First-principles data

DFT (PBEsol) predicts that orthorhombic Cu₂SiS₂Te (space group Imm2) has a volume of the unit cell of 235.2 Å³ and a number of atoms in the cell of 12. DFT (r2SCAN) gives rhombohedral Li₂CaMgF₆ (space group R-3) a volume of the unit cell (hexagonal axes, Z = 3) of 351.6 Å³. r2SCAN+rVV10 predicts that rhombohedral ZnSnBiAs (space group R3m) has a volume of the unit cell (hexagonal axes) of 355.3 Å³ and a number of formula units Z of 3. PET-MAD-S 1.6 (machine-learned potential) predicts that AlB2-type TaB₂ has a volume of the unit cell of 27.36 Å³ and a number of formula units Z of 1. TPSS gives cubic Fe (space group Fm-3m) (remark: doubtful) a volume of the unit cell of 39.91 Å³ and a number of atoms in the cell of 4. EAM (force field) gives rhombohedral CoAu₆ (space group R-3m) a volume of the unit cell (hexagonal axes, 21 atoms) of 340.1 Å³ and a volume per atom of 16.19 Å³. PBE+U gives TmV3CdO8 (space group Cc) a volume of the unit cell of 657.3 Å³ and a number of atoms in the cell of 52. PBE+D3 predicts that Cu3Au-type HfRh₃ has a volume of the unit cell of 59.68 Å³, a number of formula units Z of 1 and a volume per atom of 14.92 Å³. DFT (PBEsol) predicts that cotunnite-type ZrO₂ (space group Pnma) has a volume of the unit cell of 119.3 Å³ and a number of formula units Z of 4. MACE-MPA-0 (machine-learned potential) predicts that tetragonal NbNi₂Al (space group P4/mmm) has a volume of the unit cell of 52.54 Å³ and a number of formula units Z of 1. DFT (r2SCAN) gives tetragonal Ta₂Rh₉Cu (space group P4/mmm) a volume of the unit cell (12 atoms) of 169.1 Å³. MACE-MPA-0 (machine-learned potential) predicts that monoclinic Ga₂AlBSb₄ (space group Cm) has a volume of the unit cell of 428.3 Å³ and a number of formula units Z of 2. DFT (PBE) gives vacancy-ordered double perovskite Rb2TeBr6 (space group Fm-3m) a volume of the unit cell (36 atoms) of 1367 Å³. SevenNet-0 (machine-learned potential) gives tetragonal NiAgIn₄ (space group I422) a volume of the unit cell (12 atoms) of 254.5 Å³. DFT (r2SCAN) gives Pt5AgZn6 (space group Cmmm) a volume of the unit cell (24 atoms) of 344.1 Å³. SevenNet-0 (machine-learned potential) predicts that rhombohedral KAsCO (space group R3m) has a volume of the unit cell (hexagonal axes) of 348.0 Å³, a number of formula units Z of 3 and a volume per atom of 29.00 Å³. DFT (PBEsol) gives orthorhombic NiAg₂Cu₅ (space group Pmmm) a volume of the unit cell (8 atoms) of 101.0 Å³ and a volume per atom of 12.63 Å³. r2SCAN+rVV10 predicts that K2PtTe2 (space group Immm) has a volume of the unit cell of 317.6 Å³ and a number of formula units Z of 2. DFT (r2SCAN) predicts that tetragonal MgRh₄ZnBi₂ (space group P4/mmm) has a volume of the unit cell of 132.2 Å³ and a number of formula units Z of 1. DFT (r2SCAN) predicts that tetragonal BeP₂ (space group P4₁2₁2) has a volume of the unit cell of 393.8 Å³, a number of atoms in the cell of 24 and a volume per atom of 16.41 Å³. DFT (r2SCAN) predicts that A15 Ti₃Ir (space group Pm-3n) has a volume of the unit cell of 124.7 Å³ and a number of formula units Z of 2. DFT (PBE) predicts that cubic AuScAg₂ (space group Fm-3m) has a volume of the unit cell (Z = 4) of 296.5 Å³. DFT (r2SCAN) gives body-centered cubic Ta a volume of the unit cell (2 atoms) of 36.20 Å³ and a volume per atom of 18.10 Å³. mBEEF predicts that tetragonal CaZr₂Ir₂ (space group I4/mmm) has a volume of the unit cell (10 atoms) of 220.3 Å³. DFT (r2SCAN) predicts that Ta11Au2C9 (space group R-3m) has a volume of the unit cell (hexagonal axes) of 821.0 Å³ and a number of formula units Z of 3. DFT (r2SCAN) gives hexagonal Ca₃(BO₃)P (space group P6₃/mmc) a volume of the unit cell (Z = 2) of 262.4 Å³ and a volume per atom of 16.40 Å³. PET-OMat-S (machine-learned potential) gives monoclinic Hf₃ZrNi₄Ga₂BiSb (space group C2) a volume of the unit cell of 440.1 Å³ and a number of atoms in the cell of 24. hybrid DFT (HSE06) predicts that orthorhombic Pd₂InPb₃ (space group Fmm2) has a volume of the unit cell (Z = 4) of 544.4 Å³. r2SCAN-L predicts that tetragonal LaSb₂O₄I (space group P4/mmm) has a volume of the unit cell of 147.6 Å³ and a number of formula units Z of 1. MACE-MPA-0 (machine-learned potential) gives HfTa4CN4 (space group R3m) a volume of the unit cell (hexagonal axes) of 334.5 Å³ and a number of formula units Z of 3. hybrid DFT (HSE06) predicts that cubic MnGe₄ (space group Im-3m) has a volume of the unit cell (10 atoms) of 193.2 Å³. DFT (PBEsol) gives rhombohedral Mg₂Cd₃SSe₄ (space group R3m) a volume of the unit cell (hexagonal axes) of 797.8 Å³, a number of formula units Z of 3 and a volume per atom of 26.59 Å³.